DFT results

Within DFT (PBEsol), U<sub>4</sub>Sb<sub>4</sub>BiAs<sub>3</sub> [I-42m] (remark: another spin order may be lower) is found to have a total magnetic moment per formula unit of 6.1 μB.
Within r²SCAN+rVV10, RbNaHfTeO6 [F-43m] is found to have a total magnetic moment per formula unit of 0.00 μB.
Li<sub>2</sub>ZnSiO<sub>4</sub> (lithium zinc silicate) [I-42m] was studied in r2SCAN meta-GGA, where its total magnetic moment per formula unit equals 0.00 μB.
Within r2SCAN meta-GGA, SbSI (antimony sulfide iodide) [F-43m] is found to have a total magnetic moment per formula unit of 0.00 μB.
Tl<sub>2</sub>PuSnS<sub>4</sub> [P2/m] was studied in r²SCAN+rVV10, where its total magnetic moment per formula unit equals 0.00 μB.
LaCuZnP2 [P3m1] was studied in r2SCAN meta-GGA, where its total magnetic moment per formula unit equals 0.00 μB.
Pb2RuNbO6 [P4/mcc] was studied in r2SCAN meta-GGA (remark: another spin order may be lower), where its total magnetic moment per formula unit equals 1.00 μB.
Within r²SCAN+U+rVV10, KTiBr<sub>3</sub> [P1] is found to have a total magnetic moment per formula unit of 0.00 μB.